Hg₂Sn₃F₁₄ (space group I4/m) by r2SCAN → cell volume V (38 atoms) 667.7 Å³